DFT results

pyrochlore-type O₇Sc₂Si₂ by r²SCAN -> volume of the conventional unit cell 804.5 Å³, number of formula units Z 8
Ge₅N₈Si [Pm] by r²SCAN -> volume of the conventional unit cell 168.2 Å³, number of formula units Z 1
O₇SnTiW [P2₁/c] by r2SCAN+rVV10 -> volume of the conventional unit cell (Z = 4) 459.2 Å³
InIrMgZr [F4̄3m] by BLYP -> volume of the conventional unit cell 305.1 Å³, number of atoms in the cell 16
Hf₂S₈TiZr [P2/m] by r2SCAN+D3(BJ) -> volume of the conventional unit cell 260.1 Å³, number of formula units Z 1
AlBa₃FO₄ [I4/mcm] by r²SCAN -> volume of the conventional unit cell 601.9 Å³, number of atoms in the cell 36
Pb₆S₇Se₂TeZn₄ [Pm] by GGA-PBEsol -> volume of the conventional unit cell (20 atoms) 499.8 Å³, volume per atom 24.99 Å³
CuGe₃ [Cmcm] by r²SCAN -> volume of the conventional unit cell 608.3 Å³, number of atoms in the cell 32, volume per atom 19.01 Å³